Computed values

Compound  Space group  Method  Result
ScAs2I9  P1  HSE06  calculated direct gap Eg^dir 2.80 eV
NaVP2Se6  C2  HSE06  calculated direct gap Eg^dir 1.78 eV
AlCrSbO6  P4_2nm  HSE06  calculated direct gap Eg^dir 2.24 eV; calculated band-gap energy (incl. SOC) 2.07 eV
CaNiCrO(PO4)2  Pnma  HSE06  calculated direct gap Eg^dir 2.69 eV
Mg2Zr2WO6(BO3)2  C2  r²SCAN  calculated direct gap Eg^dir 3.42 eV
Ni3OF5  P1  HSE06  calculated direct gap Eg^dir 2.81 eV
Gd(SeO3)Cl  Pnma  HSE06  calculated direct gap Eg^dir 6.09 eV; calculated band-gap energy (incl. SOC) 5.85 eV
Na2Sn2Se3  I213  HSE06  calculated direct gap Eg^dir 1.30 eV; calculated band-gap energy (incl. SOC) 1.05 eV
CdGaAsS  R3m  HSE06+D3  calculated direct gap Eg^dir 1.60 eV; calculated band-gap energy (incl. SOC) 1.49 eV; density 5.19 g/cm^3; energy relative to competing phases 12 meV atom⁻¹
SnGe4Te4Se  R3m  HSE06  calculated direct gap Eg^dir 0.87 eV; calculated band-gap energy (incl. SOC) 0.65 eV; calculated SOC-corrected minimum direct gap 0.83 eV
Bi10Ge4O23  P1  HSEsol  calculated direct gap Eg^dir 3.53 eV; density 8.22 g/cm^3; energy relative to competing phases 39 meV atom⁻¹
MgMn5O7F  R3m  HSE06  calculated direct gap Eg^dir 2.42 eV
C2H8B2F6LiNO  Cmcm  HSE06  calculated direct gap Eg^dir 9.01 eV; calculated band-gap energy (incl. SOC) 9.01 eV
MnSnGeO6  P4_2nm  HSE06  calculated direct gap Eg^dir 2.75 eV; calculated band-gap energy (incl. SOC) 2.35 eV